## BiAuIn4Se8 (R3m)
DFT-HSE06 results
calculated smallest direct gap: 0.57 eV
calculated fundamental gap including spin–orbit effects: 0.25 eV
calculated smallest same-k valence-to-conduction gap with SOC: 0.50 eV

## tetragonal MgWCo4Ga2 (P4/mmm, no. 123)
MACE-MPA-0 (machine-learned potential) results
remark: without LO-TO splitting
highest phonon wavenumber at q = 0 (without LO–TO splitting): 311 1/cm

## monoclinic Nb4Mo2Ge3C3 (C2/c, no. 15)
DFT-r2SCAN results
N_4d(EF) of Nb in states/(eV·Nb atom): 0.67
N_4d(EF) of Mo in states/(eV·Mo atom): 1.09
N_4s(EF) of Ge in states/(eV·Ge atom): 0.029
N_4p(EF) of Ge in states/(eV·Ge atom): 0.24
N_2p(EF) of C in states/(eV·C atom): 0.10

## LiMoO2 (P-1)
AMSET without the carriers' screening of phonons (r2SCAN's bands fitted to HSE06's, with spin-orbit coupling) results
μe (AMSET, 900 K): 4 cm2/V·s
peak n-type thermoelectric power factor S²σ at 900 K from AMSET: 13.8 μW/(cm K²)
Seebeck coefficient calculated with AMSET at 900 K and an electron concentration of 10¹⁹ cm⁻³: -534 uV/K
peak n-type ZT at 900 K with an assumed lattice thermal conductivity: 0.79
AMSET electron mobility along the second-best axis at 900 K: 1 cm2/V·s
electron POP scattering rate at 900 K (undoped crystal): 317.8 per ps

## triclinic LiPuO2(AsO4) (P-1, no. 2)
DFT-r2SCAN results
effective valence band density of states (300 K): 5.9e+20 cm⁻³
VB1–VB2 splitting in the spin channel of the VBM: 0.04 eV
energy distance to the opposite-spin VBM: 0.49 eV

## hexagonal Ru3Rh3Pt (P63/m, no. 176)
DFT-r2SCAN results
400–700 nm absorption cross section per volume of a sphere in water in the small-particle limit: 6.3 μm²/μm³
700–1350 nm absorption cross section per volume of a sphere in water in the small-particle limit: 2.1 μm²/μm³

## orthorhombic C14H18N3OP (Cmc21, no. 36)
r2SCAN+rVV10 results
avg. Bader vol. (C): 10.8 Å3
avg. Bader vol. (H): 6.2 Å3
avg. Bader vol. (P): 3.2 Å3
avg. Bader vol. (O): 18.0 Å3
avg. Bader vol. (N): 14.2 Å3

## In2Ga2P3As (Pm), -0.75% biaxial strain in the (001) plane
HSE06@PBE results
calculated Eg^dir: 1.009 eV